Computed values

NbC [P-6m2] by DFT (PBEsol) -> unit cell volume 22.68 Å³, number of atoms in the cell 2
ordered Ba0.25Sr0.75Se0.25Te0.75 [#38] by r2SCAN meta-GGA -> unit cell volume (16 atoms) 600.8 Å³, volume per atom 37.55 Å³
indium gallium arsenide (InGa2As3) [#156] by DFT (PBEsol) -> unit cell volume (Z = 2) 294.3 Å³, volume per atom 24.52 Å³
lanthanum lutetium sulfide (LaLu3S8) [#1] by DFT (PBEsol) -> unit cell volume (12 atoms) 264.6 Å³